DFT results

monoclinic MnFeF6 (C2/c), double counting: following, kelvin: 1200 by PBEsol+DMFT at 1200 K => magnetic-ion PDOS normalized to the total DOS at the poorer DMFT gap edge (0 when the gap is absent or determined by a wide band) 62 %
Chevrel-phase NaMo6Se8, double counting: fixed, kelvin: 600 by PBEsol+DMFT at 600 K with a fixed double counting => magnetic-ion PDOS normalized to the total DOS at the poorer DMFT gap edge (0 when the gap is absent or determined by a wide band) 0.00 %
cubic Ti6Co7Al17 (Fm-3m), double counting: fixed, bands: pbesol, kelvin: 600 by PBEsol+DMFT at 600 K with a fixed double counting => magnetic-ion PDOS normalized to the total DOS at the poorer DMFT gap edge (0 when the gap is absent or determined by a wide band) 0.00 %
rhombohedral Fe6CoGe (R3m), double counting: fixed, bands: pbesol, kelvin: 600 by PBEsol+DMFT at 600 K with a fixed double counting => magnetic-ion PDOS normalized to the total DOS at the poorer DMFT gap edge (0 when the gap is absent or determined by a wide band) 0.00 %, DMFT lasting moment m averaged over the Fe sites 1.85 μB
tetragonal CaFeZnAs2 (P4/nmm), double counting: fixed, bands: r2scan, kelvin: 600 by r²SCAN+DMFT at 600 K with a fixed double counting => magnetic-ion PDOS normalized to the total DOS at the poorer DMFT gap edge (0 when the gap is absent or determined by a wide band) 0.00 %
Cs2Ti2NbTe5 (P-6m2) by PBEsol+DMFT at 600 K with a fixed double counting => magnetic-ion PDOS normalized to the total DOS at the poorer DMFT gap edge (0 when the gap is absent or determined by a wide band) 0.00 %
cubic Co2CrGa (Fm-3m), j: 0.55, double counting: fixed, kelvin: 600 by PBEsol+DMFT at 600 K with J = 0.55 eV and a fixed double counting => magnetic-ion PDOS normalized to the total DOS at the poorer DMFT gap edge (0 when the gap is absent or determined by a wide band) 0.00 %
cubic Nb8Fe7IrSb8 (F-43m), double counting: fixed, bands: pbesol, kelvin: 600 by PBEsol+DMFT at 600 K with a fixed double counting => magnetic-ion PDOS normalized to the total DOS at the poorer DMFT gap edge (0 when the gap is absent or determined by a wide band) 0.00 %